Computed values

* Mn5Co (Cmmm): GGA-PBEsol (remark: doubtful: a reported test of magnetic order or of stability may not show what is said of it) largest spin moment on one atom 0.000 μB
* BaCuTaS4 (P21/m): r²SCAN+rVV10 mean electron mass 1.00 m_e
* La3CuZn3 (Imm2): r²SCAN states at the Fermi level 0.89 per eV per atom
* Mn2NiCuAl2 (C2/m): r²SCAN energy of formation -0.31 eV/atom
* erbium oxyorthosilicate (P21/c): r²SCAN shifted to the HSE06 gap (remark: 4f levels left out) onset of direct absorption at 1 per μm 6.88 eV, calculated onset above band gap 0.36 eV, onset of direct absorption at 10 per μm 7.49 eV, direct absorption at 589 nm 0.00 per μm, efficiency of an ideal solar cell 0.5 μm thick by direct absorption 0.0 %
* LiAl2PN4 (I-42m): r²SCAN volume 9.8 Å³/atom
* titanium(IV) selenide (R-3m), P = 4 GPa: rev-vdW-DF2 density of states within about 0.2 eV of the Fermi level 0.356 states/eV per atom, mean Fermi velocity 4.380 10⁵ m/s
* dinickel boride (Fm-3m): r²SCAN net moment 0.00 μB/atom